DFT results

Formula & Space group & Theory & Remark & Result \\
\hline
Sr₂Zn₂P₃ & C2/m & r2SCAN & - & energy above hull 2 meV/atom; cohesive energy 3.34 eV/atom; density 4.30 g/cm³ \\
Cu₄ZnFeGe₂S₈ & Amm2 & r2SCAN & without LO-TO splitting & top optical phonon 378 cm-1 \\
TlPaSe₃ & R3̄ & r2SCAN+rVV10 & - & energy of formation -1.20 eV/atom \\
CsMg4Sb3 & P4/mmm & r2SCAN+rVV10 & - & energy above hull 0.0 meV/atom; cohesive energy 2.69 eV/atom; density 3.90 g/cm³; formation energy with spin-orbit coupling -0.633 eV/atom \\